Calculated properties

Tb2Pd2Pb (P4/mbm) / r²SCAN / L* (CIELAB colour) 75 / CIELAB a* (+ red, − green) 3 / b* (CIELAB color) -3 / CIE 1976 a,b chroma 4
potassium hypochromate (No. 42) / r2SCAN+U and HSE06 (remark: signs depend on the cell's orientation) / d15 13.0 pC/N / d24 18.2 pC/N / d31 8.2 pC/N / d32 -1.8 pC/N / d33 5.4 pC/N